r²SCAN gives MnCo₂As in Cmcm, #63 a maximum on-site magnetic moment of 3.64 Bohr magnetons, a magnetization of 1.68 T, an abs(P(EF)) of 2 % and a ferromagnetic stabilization energy relative to the lowest competing magnetic order of 14 meV per magnetic atom.

r2SCAN+U gives CsCrBr3 in C2/c a maximum on-site magnetic moment of 3.57 Bohr magnetons, a magnetization of 0.00 T and a ferromagnetic stabilization energy relative to the lowest competing magnetic order of -23 meV per magnetic atom.